DFT results

## Ba5Sb2O2 (P4/mmm), electrons
r2SCAN + SOC results
remark: The undoped crystal's own electrons and holes change the coefficient by 10 μV/K or more up to 10¹⁸ per cm³ at 600 K and up to 10¹⁹ at 900 K, and the second set's often at heavier doping and lower temperature too. Those values hang on the gap, and on giving electrons and holes the same relaxation time. r2SCAN usually makes a gap too narrow. HSE06 gives these bands a gap of 0.68 eV
peak thermoelectric power factor per relaxation time at room temperature: 2.4 ×10¹⁰ W/(m K² s)
peak thermoelectric power factor per relaxation time at 600 K: 6.6 ×10¹⁰ W/(m K² s)
peak thermoelectric power factor per relaxation time at 900 K: 12 ×10¹⁰ W/(m K² s)